compound; symmetry; functional; result
Ti3Ni16Ru4P6; C2; r²SCAN; "volume of the conventional unit cell 686.7 Å³; number of formula units Z 2"
ordered In0.4Al0.6P; Imm2; GGA-PBEsol; "volume of the conventional unit cell 445.3 Å³; number of atoms in the cell 20"